Computed values

When Mo2PtNi in Pmm2 is calculated with r2SCAN, the cell volume V (4 atoms) is 56.55 Å³.

We ran PET-OMAD-S (machine-learned potential) on W2Ta in I4/mmm and found that its cell volume V is 97.73 Å³ and its number of formula units Z is 2.

When bcc V is calculated with HSE06, the cell volume V is 25.99 Å³ and the number of atoms in the cell is 2.

We ran AM05 on RuCs2Cl4Br2 in I4/mmm and found that its cell volume V is 570.3 Å³, its number of atoms in the cell is 18 and its volume per atom is 31.68 Å³.

We ran MACE-MPA-0 (machine-learned potential) on dhcp Pd in P63/mmc and found that its cell volume V is 62.27 Å³ and its number of atoms in the cell is 4.

We ran rVV10 on AlB3N4 in P-6m2 and found that its cell volume V (Z = 1) is 87.74 Å³ and its volume per atom is 10.97 Å³.

We ran optB88-vdW on Ge3S2Se in Immm and found that its cell volume V (12 atoms) is 263.4 Å³ and its volume per atom is 21.95 Å³.

We ran LDA+U on Zn2SiO4 in I-42m and found that its cell volume V is 155.4 Å³, its number of formula units Z is 2 and its volume per atom is 11.10 Å³.

When Hg4Cd2SeTe5 in Cm is calculated with r2SCAN, the cell volume V is 825.4 Å³ and the number of atoms in the cell is 24.

We ran r2SCAN on BaSb2O6 in P-31m and found that its cell volume V (9 atoms) is 142.5 Å³ and its volume per atom is 15.83 Å³.

We ran HSE06 on SnS in P21/m and found that its cell volume V is 99.33 Å³ and its number of formula units Z is 2.

We ran PBE on Li4GeSiS6 in Cm and found that its cell volume V is 488.5 Å³ and its number of formula units Z is 2.

We ran r2SCAN on Zr3Sc in P63/mmc and found that its cell volume V (8 atoms) is 188.5 Å³.

When GaLaAlCa in F-43m is calculated with r2SCAN, the cell volume V (16 atoms) is 420.6 Å³.

We ran B3LYP on Cu3Bi6S10I in Pnma (remark: it relaxed far from the starting structure) and found that its cell volume V is 2129 Å³ and its number of formula units Z is 4.

When CoMnF2Cl2 in Cmmm is calculated with LDA, the cell volume V (Z = 2) is 171.7 Å³.

We ran r2SCAN on NaLa2RuO6 in P21/c and found that its cell volume V (20 atoms) is 266.0 Å³.

When AgLi5Br6 in P3m1 is calculated with r²SCAN+rVV10, the cell volume V is 303.7 Å³ and the number of atoms in the cell is 12.

When PbTe3S in Cm is calculated with LDA, the cell volume V (20 atoms) is 604.5 Å³.

When CuLu2S4 in I4/mmm is calculated with PBEsol, the cell volume V (Z = 2) is 262.9 Å³.

When Rh6Ta2B in Fm-3m is calculated with r2SCAN, the cell volume V (Z = 4) is 493.6 Å³.

We ran r²SCAN+D3(BJ) on ScBiO3 in R-3 and found that its cell volume V (hexagonal axes) is 407.2 Å³ and its number of atoms in the cell is 30.

When BiS2 in C2/m is calculated with r²SCAN+D3(BJ), the cell volume V (Z = 8) is 575.4 Å³ and the volume per atom is 23.98 Å³.

When Sn2ZrHf2Se10 in P-3m1 is calculated with PET-MAD-S 1.6+D3(BJ) (machine-learned potential), the cell volume V is 384.9 Å³ and the number of formula units Z is 1.